Computed values

Crystal  Space group  System  Theory  Trap level E$_t$ − E$_v$ (+1/-1) [eV]  Trap depth E$_c$ − E$_t$ (+1/-1) [eV]
wurtzite GaAs  P63mc  O on As's site  HSE06  1.03  0.31